According to rev-vdW-DF2, SnS (tin sulfide) (No. 31) has a cell volume V (4 atoms) of 99.61 Å³ and a volume per atom of 24.90 Å³.